Computed values

Sn-Zn-O glass (cation ratio Sn:Zn = 74:26) by r²SCAN+rVV10 (remark: a learned potential made the glass; this method failed its lab check; its conductivities tend to be low) -> κAF at 100 K 0.452 W/(m·K), κAF at 150 K 0.602 W/(m·K), κAF at 200 K 0.705 W/(m·K), κAF at 250 K 0.777 W/(m·K), κAF at 400 K 0.888 W/(m·K), κAF at 500 K 0.922 W/(m·K)
Sn–Sb–Se glass (6 at.% Sn, 59 at.% Sb and 35 at.% Se) by r²SCAN+rVV10 (remark: a learned potential made the glass; this method failed its lab check; its conductivities tend to be low) -> κAF at 600 K 0.177 W/(m·K)
amorphous Sb57Te28Se15 by r²SCAN+rVV10 (remark: a learned potential made the glass; this method failed its lab check; its conductivities tend to be low) -> κAF at 600 K 0.165 W/(m·K)
Ge–As–Te–Se glass (50 at.% Ge, 14 at.% As, 26 at.% Te and 10 at.% Se) by r²SCAN+rVV10 (remark: a learned potential made the glass; this method failed its lab check; its conductivities tend to be low) -> κAF at 600 K 0.190 W/(m·K)
InAlZnSnOx glass (In:Al:Zn:Sn = 53:21:16:10) by r²SCAN+rVV10 (remark: a learned potential made the glass; this method failed its lab check; its conductivities tend to be low) -> κAF at 600 K 0.896 W/(m·K)
hafnium aluminum zirconium oxide glass (Al/(Hf+Al+Zr) = 0.15, Zr/(Hf+Al+Zr) = 0.08) by r²SCAN+rVV10 (remark: a learned potential made the glass; this method failed its lab check; its conductivities tend to be low) -> κAF at 100 K 0.403 W/(m·K), κAF at 150 K 0.567 W/(m·K), κAF at 200 K 0.695 W/(m·K), κAF at 250 K 0.791 W/(m·K), κAF at 400 K 0.948 W/(m·K), κAF at 500 K 0.998 W/(m·K)
amorphous Ge48As13Te39 by r²SCAN+rVV10 (remark: a learned potential made the glass; this method failed its lab check; its conductivities tend to be low) -> κAF at 100 K 0.161 W/(m·K), κAF at 150 K 0.170 W/(m·K), κAF at 200 K 0.174 W/(m·K), κAF at 250 K 0.175 W/(m·K), κAF at 400 K 0.177 W/(m·K), κAF at 500 K 0.178 W/(m·K)
LaHfO glass (atomic ratio La:Hf:O = 18.2:18.2:63.6) by r²SCAN+rVV10 (remark: a learned potential made the glass; this method failed its lab check; its conductivities tend to be low) -> κAF at 600 K 0.860 W/(m·K)